Calculated properties

YbRhGe (Pnma) by r2SCAN -> elastic constant C44 56.5 GPa, elastic constant C55 47.3 GPa, elastic constant C66 58.9 GPa
AuAs2 (C2/c) by r2SCAN -> elastic constant C46 -5.3 GPa
Sr2FeN2 (C2/m) by r2SCAN -> elastic constant C46 -3.3 GPa
C6H16N2O7P2Zn (P-1) by r2SCAN+rVV10 -> elastic constant C45 -0.9 GPa, elastic constant C46 -1.0 GPa, elastic constant C56 8.4 GPa
NdP5 (P21/m) by r2SCAN -> elastic constant C46 -7.6 GPa
Ba2CaMnO6 (C2/c) by r2SCAN+U -> elastic constant C11 191 GPa, elastic constant C12 71.4 GPa, elastic constant C13 79.5 GPa, elastic constant C22 185 GPa, elastic constant C23 85.5 GPa, elastic constant C33 173 GPa
ScTiAg4Al2 (P4/mmm) by r2SCAN -> elastic constant C11 193 GPa, elastic constant C12 45.0 GPa, elastic constant C13 109 GPa, elastic constant C33 126 GPa, elastic constant C44 75.3 GPa, elastic constant C66 11.4 GPa
Sr5Ga2 (C2/c) by r2SCAN -> elastic constant C46 -0.2 GPa
Ga2S3 (C2/m) by r2SCAN+rVV10 -> elastic constant C46 -1.3 GPa
CuAs2F8 (C2/m) by r2SCAN+rVV10 (remark: elastically unstable) -> elastic constant C11 45.0 GPa, elastic constant C12 -1.5 GPa, elastic constant C13 15.2 GPa, elastic constant C22 28.4 GPa, elastic constant C23 2.8 GPa, elastic constant C33 38.7 GPa
CaSO3 (P21/m) by r2SCAN -> elastic constant C46 8.8 GPa
V4O3F9 (P1) by r2SCAN+U -> elastic constant C11 74.4 GPa, elastic constant C12 1.6 GPa, elastic constant C13 -8.1 GPa, elastic constant C22 138 GPa, elastic constant C23 25.6 GPa, elastic constant C33 60.5 GPa
Sc4In5Al2 (P2/m) by r2SCAN -> elastic constant C44 61.0 GPa, elastic constant C55 40.0 GPa, elastic constant C66 61.8 GPa, elastic constant C15 -6.1 GPa, elastic constant C25 2.0 GPa, elastic constant C35 5.1 GPa
CaPdIn4 (Cmcm) by r2SCAN -> elastic constant C44 28.0 GPa, elastic constant C55 39.5 GPa, elastic constant C66 21.8 GPa
Zn2VO3(PO4) (Cm) by r2SCAN -> elastic constant C46 -17.4 GPa
Zr4BiSbAs2 (P-6m2) by r2SCAN -> elastic constant C11 162 GPa, elastic constant C12 73.5 GPa, elastic constant C13 85.6 GPa, elastic constant C33 179 GPa, elastic constant C44 102 GPa
BaCoTeO6 (C2) by r2SCAN+U and HSE06 -> elastic constant C46 -18.2 GPa
YCrWO6 (Pna21) by r2SCAN+U and HSE06 -> elastic constant C44 96.7 GPa, elastic constant C55 74.6 GPa, elastic constant C66 115 GPa
LaCu3Se3 (R-3) by r2SCAN -> elastic constant C11 111 GPa, elastic constant C12 41.3 GPa, elastic constant C13 38.7 GPa, elastic constant C33 120 GPa, elastic constant C44 7.1 GPa, elastic constant C14 0.3 GPa
Zr3CP (Cmcm) by r2SCAN -> elastic constant C44 86.1 GPa, elastic constant C55 124 GPa, elastic constant C66 137 GPa
Nb4Zn2C (Fd-3m) by r2SCAN -> elastic constant C11 347 GPa, elastic constant C12 124 GPa, elastic constant C44 77.9 GPa
Ni7PdSi8 (P-1) by r2SCAN -> elastic constant C44 125 GPa, elastic constant C55 114 GPa, elastic constant C66 80.5 GPa, elastic constant C14 -0.1 GPa, elastic constant C15 0.0 GPa, elastic constant C16 13.4 GPa
Ba2PdAg (P21/m) by r2SCAN -> elastic constant C44 14.6 GPa, elastic constant C55 12.1 GPa, elastic constant C66 16.9 GPa, elastic constant C15 -3.1 GPa, elastic constant C25 -1.0 GPa, elastic constant C35 -1.4 GPa
BiRhO3 (Pnma) by r2SCAN -> elastic constant C44 44.5 GPa, elastic constant C55 91.0 GPa, elastic constant C66 76.3 GPa